Sr-Ru-Ga compound SrRuGa$_{3}$ (C2/m) by r2SCAN → 44 component of the elastic stiffness tensor in Voigt notation 22.4 GPa, 55 component of the elastic stiffness tensor in Voigt notation 45.8 GPa, 66 component of the elastic stiffness tensor in Voigt notation 63.7 GPa, 15 component of the elastic stiffness tensor in Voigt notation -17.5 GPa, 25 component of the elastic stiffness tensor in Voigt notation -11.5 GPa, 35 component of the elastic stiffness tensor in Voigt notation 2.7 GPa
K$_{2}$Mn$_{3}$(SO$_{4}$)$_{3}$(OH)$_{2}$·2H$_{2}$O (Cmc2$_{1}$) by r2SCAN+U → distance to the convex hull 0.0 meV atom⁻¹, D$_{calc}$ 2.88 g/cc